Simulation summary

[PET-OMAD-S (machine-learned potential)] monoclinic ordered Al0.2In0.4Ga0.4As [Cm, #8]: volume of the conventional unit cell = 496.8 Å³, number of atoms in the cell = 20, volume per atom = 24.84 Å³
[r²SCAN] Co5Al8 [I-43m]: unit cell volume (Z = 4) = 653.6 Å³
[r²SCAN] wurtzite Si0.5Ge0.5 [P63mc, #186]: unit-cell volume = 85.79 Å³, number of atoms in the cell = 4
[GGA-PBEsol] monoclinic AlSc3N4 [Pm, #6]: unit cell volume = 99.02 Å³, number of formula units Z = 1, volume per atom = 12.38 Å³
[HSEsol] Mg2Bi2O7 [C2/m]: volume of the conventional unit cell = 316.3 Å³, number of atoms in the cell = 22
[LDA] cubic InAuLi2 [F-43m, #216]: unit-cell volume = 254.5 Å³, number of formula units Z = 4, volume per atom = 15.91 Å³
[SevenNet-l3i5 (machine-learned potential)] trigonal BiIrLaO6 [P-31c, #163]: volume of the unit cell = 274.4 Å³, number of atoms in the cell = 18
[N12] cubic YLiRb2I6 [Fm-3m, #225]: volume of the conventional unit cell (40 atoms) = 1671 Å³
[PBE0] scheelite-type strontium molybdate: unit-cell volume (24 atoms) = 353.5 Å³, volume per atom = 14.73 Å³
[GGA-PBEsol] rhombohedral ordered Cd0.6Zn0.4S0.4Se0.6 [R3m, #160]: volume of the conventional unit cell (hexagonal axes) = 731.0 Å³, number of atoms in the cell = 30, volume per atom = 24.37 Å³
[r²SCAN] monoclinic ordered Ba0.25Sr0.75AuPb [C2/m, #12]: volume of the conventional unit cell = 712.3 Å³, number of atoms in the cell = 24
[SevenNet-l3i5 (machine-learned potential)] rhombohedral ordered Sn0.5Si0.5O2 [R-3m, #166]: unit cell volume (hexagonal axes, 36 atoms) = 821.1 Å³